Calculations on a-SiSrON (33.6 at.% Si, 1.8 at.% Sr, 56.3 at.% O and 8.4 at.% N) with a learned potential yield a ρ of 2.469 g/cm3, a total atom concentration of 70.313 atoms/nm³ and a cation coordination number (average) of 4.130. With r²SCAN+rVV10, we obtain for amorphous tantalum hafnium zirconium niobium oxide (Hf/(Ta+Hf+Zr+Nb) = 0.27, Zr/(Ta+Hf+Zr+Nb) = 0.1, Nb/(Ta+Hf+Zr+Nb) = 0.08) (remark: a learned potential made the glass) a ρ of 7.45 g/cm3. With GGA-PBEsol, we obtain for tetragonal Ba3Mo2O7 (barium molybdenum oxide) (I4/mmm) a mass density of 6.96 g/cm3, a formation energy with respect to competing phases of 0 meV atom⁻¹ and a DOS at the Fermi level of 0.40 per eV per atom. Calculations on monoclinic Rh2PdPt6 intermetallic (C2/m) with r²SCAN yield a mass density of 18.1 g/cm3.